SnMnCrO6 (space group P312, No. 149) | MACE-MPA-0 (machine-learned potential) | cell volume per atom 10.6 A^3/atom
tetradymite-type Sb2SeTe2, germanium atom occupying a selenium lattice site, substituted fraction x = 1/7 | rev-vdW-DF2 (remark: doubtful: it includes the strain energy of another functional's geometry) | energy of substitution 1.73 eV
Ca4PI5 (space group C2/m, No. 12) | r2SCAN+rVV10 | energy offset between the first and second valence bands 0.13 eV
Fe2As/ZnO(0001) Schottky contact | r2SCAN with HSE06 band edges (remark: this method failed its lab check) | Schottky barrier height for electrons -0.37 eV | Schottky barrier height for holes 2.87 eV